First-principles data

1. tetragonal AgCuAl₂S₄ in I-42m, No. 121: derived from AMSET without the carriers' screening of phonons (r2SCAN's bands fitted to HSE06's, with spin-orbit coupling), and from the phonons' Boltzmann equation (r2SCAN) peak figure of merit with holes at 600 K for the lattice scaled from 300 K 0.292